First-principles data

When SrYAgSe2S (space group Cmcm) is calculated with r²SCAN, the cell volume V is 591.1 Å³, the number of formula units Z is 4 and the volume per atom is 24.63 Å³.
We ran r²SCAN on Sr2NiN2 (space group I4/mmm) and found that its volume of the conventional unit cell (10 atoms) is 181.5 Å³ and its volume per atom is 18.15 Å³.